Calculated properties

Crystal  Space group  System  Method  Remark  Result
InGa2AlBi2Sb2  Pmm2, No. 25  -  Meep, on r2SCAN  -  365 nm extinction ratio as a wire-grid polarizer 60.8 dB; transmission of the wire grid at 365 nm 58 %
Cu2SiTe3  Cc, No. 9  -  Meep, on r2SCAN+rVV10 with the gap of HSE06  -  365 nm extinction ratio as a wire-grid polarizer 26.1 dB; transmission of the wire grid at 365 nm 67 %
orthorhombic perovskite BaPuO3  -  -  Meep, on r2SCAN with the gap of HSE06  -  365 nm extinction ratio as a wire-grid polarizer 5.6 dB; transmission of the wire grid at 365 nm 83 %
SbSiSe3  R-3, No. 148  gap: HSE06, wavelength: 365, period: 100, width: 30, height: 150  Meep, on r2SCAN+rVV10 with the gap of HSE06  -  365 nm extinction ratio as a wire-grid polarizer 53.2 dB; transmission of the wire grid at 365 nm 58 %
K2HgSnTe4  I-42m  -  Meep, on r2SCAN+rVV10 with the gap of HSE06  -  365 nm extinction ratio as a wire-grid polarizer 18.8 dB; transmission of the wire grid at 365 nm 69 %
Zn3Ru8Te19  Cmc21  -  Meep, on r2SCAN+rVV10 with the gap of HSE06  -  365 nm extinction ratio as a wire-grid polarizer 52.9 dB; transmission of the wire grid at 365 nm 56 %
Ba2Sb3As  Pm, No. 6  -  Meep, on r2SCAN  -  365 nm extinction ratio as a wire-grid polarizer 24.5 dB; transmission of the wire grid at 365 nm 66 %
Sr2RhO4  I4_1/acd, No. 142  -  Meep, on r2SCAN  -  365 nm extinction ratio as a wire-grid polarizer 7.5 dB; transmission of the wire grid at 365 nm 74 %
hexagonal NbSi2  -  gap: HSE06, wavelength: 365, period: 100, width: 30, height: 200  Meep, on r2SCAN  a lower bound  365 nm extinction ratio as a wire-grid polarizer 67.0 dB
TiWN2  P4/mmm, No. 123  -  Meep, on r2SCAN  -  365 nm extinction ratio as a wire-grid polarizer 11.1 dB; transmission of the wire grid at 365 nm 54 %